First-principles data

Calculations on VAuF6 (space group R-3) (ε_[0001] = +2%, uniaxial) with hybrid DFT (HSE06) yield an average strain perpendicular to the loading direction of -0.700 %. With DFT (r2SCAN), we obtain for Pd4BaB (space group Pnma) a bulk modulus B of 105 GPa. Calculations on ordered Ga0.5Al0.5P (space group R3m) with r2SCAN+SOC yield a number density of carriers of each sign without doping at 900 K of 1.3e+15 cm^-3. With DFT (r2SCAN), we obtain for the interface between Y5Si3 and GaN(0001) an areal energy density of the interface of 0.71 J/m^2. Calculations on Ga2Pd4Y2Ca (space group C2/m) with DFT (r2SCAN) yield a shortest Pd–Ga bond length of 2.53 Å, a shortest Y–Pd bond length of 2.82 Å and a shortest Ca–Pd bond length of 2.99 Å. Calculations on TaO5As (space group Pnma) with DFT (r2SCAN) yield a bulk modulus B of 122 GPa. With HSE06+SOC, we obtain for hole carriers in BiRbS2 (space group R-3m) a Seebeck coefficient S at T = 900 K and doping concentration 1e+18 cm⁻³ of 837 μV K⁻¹, a Seebeck coefficient S at T = 900 K and doping concentration 1e+19 cm⁻³ of 645 μV K⁻¹, a Seebeck coefficient S at T = 900 K and doping concentration 1e+20 cm⁻³ of 447 μV K⁻¹ and a Seebeck coefficient S at T = 900 K and doping concentration 1e+21 cm⁻³ of 246 μV K⁻¹. Calculations on PdCaO3 (space group R-3) with DFT (r2SCAN) yield a per-atom electron population of the occupied Pd(4d) states of 7.9, an occupied Pd 4d band center relative to the valence band maximum of -3.62 eV, a per-atom electron population of the occupied O(2p) states of 5.0 and an occupied O 2p band center relative to the valence band maximum of -2.70 eV.